Simulation summary

Crystal  Space group  Method  Result
MnP-type FeP  Pnma  GGA-PBEsol  unit cell volume (Z = 4) 87.74 Å³
monoclinic HfV2N3  C2/m  r²SCAN  unit cell volume 243.1 Å³; number of atoms in the cell 24
cubic Dy3Cu3Sb4  I-43d  r²SCAN  cell volume 867.2 Å³; number of atoms in the cell 40; volume per atom 21.68 Å³
hexagonal PtTe  P63/mmc  r²SCAN  unit-cell volume (Z = 2) 87.63 Å³
CaMg2Bi2  P-3m1  r²SCAN-L  unit cell volume 149.5 Å³; number of formula units Z 1
monoclinic ordered In0.5Al0.25Ga0.25N  Pm  GFN1-xTB (tight binding)  unit cell volume 118.2 Å³; number of atoms in the cell 8; volume per atom 14.78 Å³
LiNi2P2  Fmmm  PET-OMat-S (machine-learned potential)  volume of the conventional unit cell 260.8 Å³; number of formula units Z 4
defect stannite ZnIn2Se4  -  r²SCAN+rVV10  unit-cell volume (14 atoms) 376.7 Å³